DFT results

With HSE06+SOC, we obtain for ZrTe5 (space group Cmcm) an undoped electrical conductivity over relaxation time at 300 K of 0.68 ×10¹⁸ per Ω m s, an undoped electrical conductivity over relaxation time at 600 K of 4.3 ×10¹⁸ per Ω m s and an undoped electrical conductivity over relaxation time at 900 K of 12 ×10¹⁸ per Ω m s.
Calculations on HfSi (210) (Pnma)/Sr3P2O8 (01-15) (R-3m) with r2SCAN+rVV10 with HSE06 band edges (remark: this method failed a lab check: a barrier's change between two metals on one substrate) yield a Schottky barrier height for electrons of 2.84 eV and a Schottky barrier height for holes of 4.70 eV.
With r2SCAN+rVV10, we obtain for a vertical MoTeSe/PtSSe heterostructure of monolayers a binding energy Eb of 16.13 meV/Å², a d_int of 3.477 angstrom and a dipole-induced potential step at the interface of 0.03 eV.
Calculations on hole carriers in DyCuGe (space group P63mc) with r2SCAN+SOC (remark: The undoped crystal's own electrons and holes change the coefficient by 10 μV/K or more up to 10²¹ per cm³ at 300 K, up to 10²¹ at 600 K and up to 10²¹ at 900 K, and the second set's often at heavier doping and lower temperature too. Those values, of which some even have their sign reversed, hang on the overlap, and on giving electrons and holes the same relaxation time. r2SCAN can close a real gap. In the DFT code and without spin-orbit coupling, HSE06 gives these bands no gap) yield a maximum power factor divided by relaxation time at 300 K of 0.20 ×10¹⁰ W/(m K² s), a maximum power factor divided by relaxation time at 600 K of 0.51 ×10¹⁰ W/(m K² s) and a maximum power factor divided by relaxation time at 900 K of 0.65 ×10¹⁰ W/(m K² s).
Calculations on TiSnO4 (space group I-4m2) with DFT-PBEsol yield a frequency of the lowest Γ-point optical mode (negative values denote imaginary frequencies) of 107.9 1/cm.
Calculations on InGa2N3 (space group P3m1) (+2.4% biaxial strain in the (0001) plane) with DFT-PBEsol yield a V/N of 13.1 Å³ per atom.
Calculations on TaRh2Cu (space group Fm-3m) with DFT-r2SCAN yield an average Bader charge of Ta of 1.54 e, an average Bader charge of Rh of -0.79 e and an average Bader charge of Cu of 0.04 e.
With DFT-r2SCAN, we obtain for carbon incorporated on the oxygen sublattice neighboring zirconium incorporated on the aluminum sublattice in corundum (alumina) (remark: C_O–Zr_Al(+4) may not be converged; the host may rearrange around C_O–Zr_Al(+4)) an Eb for C_O (q = +3) + Zr_Al (q = +1) -> (C_O–Zr_Al) (q = +4) (> 0 is attractive) of -0.97 eV.
With DFT-r2SCAN, we obtain for tantalum oxyphosphate (TaO(PO4)) (space group Pnma) a C11 of 281 GPa, a C12 of 105 GPa, a C13 of 129 GPa, a C22 of 245 GPa, a C23 of 121 GPa and a C33 of 224 GPa.
With AMSET without the carriers' screening of phonons (r2SCAN's bands fitted to HSE06's, with spin-orbit coupling), we obtain for In2GeS (space group Pna21) (temperature: 900, bands: hse06, carriers: holes, doping: 19) an AMSET-predicted Seebeck coefficient α at nh = 10¹⁹ cm⁻³ and T = 900 K of 418 μV/K, a maximum p-type power factor at 900 K from AMSET of 7.9 μW/(cm K²), a peak thermoelectric power factor (PF) for holes along the most favorable axis calculated with AMSET at 900 K of 10.3 μW/(cm K²), an AMSET p-type PF_best/PF_worst at 900 K and the optimal doping for the best axis of 2.3 and a ZT_max (p-type, T = 900 K, κph assumed) of 0.56.
Calculations on CuInSiSe4 (space group I-4) with DFT-r2SCAN yield a rigidity modulus of 21 GPa and a modulus of elasticity of 53 GPa.
Calculations on ZrV (space group P4/nmm) with r2SCAN+SOC yield a V orbital moment for magnetization along the c axis of -0.020 μB, an orbital contribution to the Zr magnetic moment with spins oriented along the a axis of 0.002 μB and an orbital contribution to the V magnetic moment with spins oriented along the a axis of -0.033 μB.